Computed values

Formula	Symmetry	Method	Solar absorption efficiency of a flat surface [%]	Plasmonic figure of merit −ε′/ε″ at 633 nm	R at 633 nm [%]	T_vis (daylight, 10 nm thick film) [%]	ΔR between polarizations at 633 nm [points]	avg. imaginary dielectric constant from band-to-band transitions (800–2500 nm)
tetragonal LuInSn2	P4/mmm, #123	r²SCAN+rVV10	23	0.81	73	17	10	49.5